Simulation summary

Formula & Functional & Remark & Formation energy [eV] \\
\hline
fourfold-coordinated vacancy next to Sc and Y in polar HfO$_2$ at Δμ(O) = −2 eV & VASP (HSE06 single points, Freysoldt) & Fermi level 2 eV below the conduction edge & 2.26 \\